Simulation summary

[DFT-r2SCAN] Ti2N in P-3m1: shortest Ti–N bond length = 2.09 Å
[DFT-r2SCAN] Pt2ZrGa in #63: shortest Pt–Ga bond length = 2.54 Å, shortest Zr–Ga bond length = 2.89 Å
[DFT-r2SCAN] KZnBe2F8 in #148: shortest Be–F bond length = 1.53 Å, shortest Zn–F bond length = 1.96 Å, shortest K–F bond length = 2.81 Å
[r2SCAN+rVV10] C19H16FeOS in #1: shortest H–C bond length = 1.08 Å, shortest C–O bond length = 1.35 Å, C–C nearest-neighbor distance = 1.37 Å, shortest C–S bond length = 1.72 Å, shortest Fe–C bond length = 2.02 Å
[DFT-r2SCAN] ussingite (Na2AlSi3O8(OH)): shortest H–O bond length = 1.04 Å, shortest Si–O bond length = 1.59 Å, shortest Al–O bond length = 1.74 Å, shortest Na–O bond length = 2.26 Å
[DFT-r2SCAN] CuPaS3 in #63: shortest Cu–S bond length = 2.28 Å, shortest Pa–S bond length = 2.70 Å
[r2SCAN+rVV10] Sc(NH3)Br3 in #2: shortest N–H bond length = 1.02 Å, shortest Sc–N bond length = 2.24 Å, shortest H–Br bond length = 2.47 Å, shortest Sc–Br bond length = 2.55 Å
[DFT-r2SCAN] Ca12Au6Al in #204: Au–Au nearest-neighbor distance = 2.79 Å, shortest Ca–Au bond length = 2.88 Å, shortest Ca–Al bond length = 3.60 Å
[DFT-r2SCAN] HgGe(PO4)2 in C2/m: shortest P–O bond length = 1.52 Å, shortest Ge–O bond length = 1.84 Å, shortest Hg–O bond length = 2.03 Å
[DFT-r2SCAN] Ba2Mg3Cd in #194: Mg–Mg nearest-neighbor distance = 3.11 Å, shortest Mg–Cd bond length = 3.13 Å, shortest Ba–Mg bond length = 3.69 Å
[r2SCAN+rVV10] K2SeBr4 in #139: shortest Se–Br bond length = 2.61 Å, shortest K–Br bond length = 3.37 Å
[DFT-r2SCAN] YAg2In in #194: Ag–Ag nearest-neighbor distance = 2.85 Å, shortest Ag–In bond length = 2.86 Å, shortest Y–Ag bond length = 3.06 Å
[DFT-r2SCAN] SrAu3Zn2 in #63: shortest Au–Zn bond length = 2.56 Å, shortest Sr–Au bond length = 3.30 Å
[r2SCAN+U] Mn3Cr2Sn(PO4)6 in #1: shortest P–O bond length = 1.48 Å, shortest Mn–O bond length = 1.88 Å, shortest Cr–O bond length = 1.97 Å, shortest Sn–O bond length = 1.97 Å
[DFT-r2SCAN] La2Sn5Ge in #107: shortest Sn–Ge bond length = 3.03 Å, Sn–Sn nearest-neighbor distance = 3.21 Å, shortest La–Sn bond length = 3.33 Å
[DFT-r2SCAN] Ra6Ru3O12Cl2 in #164: shortest Ru–O bond length = 1.88 Å, shortest Ra–O bond length = 2.64 Å, shortest Ra–Cl bond length = 3.23 Å
[r2SCAN+rVV10] Y2TeSe2 in Immm: shortest Y–Se bond length = 2.83 Å, shortest Y–Te bond length = 3.05 Å
[DFT-r2SCAN] LaYPd5Ge2 in #123: Ge–Ge nearest-neighbor distance = 2.42 Å, shortest Pd–Ge bond length = 2.47 Å, shortest La–Pd bond length = 3.00 Å, Pd–Pd nearest-neighbor distance = 3.00 Å, shortest Y–Ge bond length = 3.25 Å
[DFT-r2SCAN] AuIrS2 in #166: shortest Au–S bond length = 2.30 Å, shortest Ir–S bond length = 2.37 Å
[r2SCAN+rVV10] K2AgNbS4 in #70: shortest Nb–S bond length = 2.29 Å, shortest Ag–S bond length = 2.54 Å, shortest K–S bond length = 3.31 Å
[DFT-r2SCAN] BaAl2O4 in #19: shortest Al–O bond length = 1.75 Å, shortest Ba–O bond length = 2.74 Å
[DFT-r2SCAN] Y2Pt2Al3 in #12: shortest Pt–Al bond length = 2.53 Å, shortest Y–Pt bond length = 2.98 Å
[DFT-r2SCAN] La2Ir4InSb3 in P-4m2: shortest Ir–Sb bond length = 2.56 Å, shortest Ir–In bond length = 2.67 Å, shortest La–Ir bond length = 3.37 Å
[r2SCAN+U] V3O(PO4)3 in #11: shortest P–O bond length = 1.51 Å, shortest V–O bond length = 1.78 Å